DFT results

formula & symmetry & theory & hole mass (at 17° from the normal to the ab plane) [m_e] & hole mass (along b) [m_e] & hole mass (at 17° from a) [m_e] \\
\hline
Tl2CS3 (thallous thiocarbonate) & C2/c, no. 15 & r²SCAN+rVV10 & 1.1 & 1.2 & 2.2 \\